According to r²SCAN+rVV10, CsYbBr3 (space group Pm-3m) has a total magnetic moment per atom of 0.00 μ_B/atom.